Task: estimate the r2SCAN+rVV10 result for BaSrAg2P2 (space group P-3m1) (temperature: 600 K).
Answer: median heat-carrier MFP 10 nm, κ-weighted median phonon speed 2.0 km s⁻¹ and median phonon lifetime (heat-carrying modes) 4.9 ps